r2SCAN+U gives neptunium trichloride (NpCl$_{3}$) (P6$_{3}$/m) a net magnetic moment of 4.0 μB per formula unit.
DFT (r2SCAN) predicts that thallium(I) orthovanadate (Tl$_{3}$VO$_{4}$) (R3m) has a magnetic moment of 0.00 μB per formula unit.
DFT-PBE gives La5As2Te (I4/mcm) a net moment per formula unit of 0.8 μB.
DFT (r2SCAN) predicts that IrCrSi$_{2}$ (Pna2$_{1}$) (remark: the magnetic order is undecided) has a total magnetic moment per formula unit of 0.00 μB.
DFT (r2SCAN) gives SrRb$_{4}$I$_{6}$ (R$\bar{3}$c) a magnetic moment per formula unit of 0.00 μB.
r2SCAN+rVV10 gives CrSeI (F$\bar{4}$3m) a total spin moment per formula unit of 3.0 μB.
r2SCAN+rVV10 predicts that Ru$_{5}$FeSi$_{4}$ (P4/mmm) (remark: not the ground state) has a net moment of 4.27 μB/formula unit.
DFT (r2SCAN) gives PbCd$_{2}$Zr$_{5}$B$_{8}$ (P3m1) a total magnetic moment per formula unit of 0.00 μB.
r2SCAN+rVV10 predicts that Rb$_{4}$OI (P4/nmm) has a magnetic moment of 0.00 μB/formula unit.
hybrid DFT (HSE06) gives TiIn$_{2}$RbCl$_{6}$ (R3) (remark: another spin order may be lower) a total magnetic moment of 1.0 μB per formula unit.
vdW-DF-cx gives RuLaSbO$_{6}$ (P312) (remark: another spin order may be lower) a net moment of 2.00 μB/formula unit.
DFT (r2SCAN) predicts that Co$_{8}$Mo$_{3}$Ti (P$\bar{4}$m2) (remark: doubtful; another spin order may be lower) has a magnetic moment of 13.46 μB/formula unit.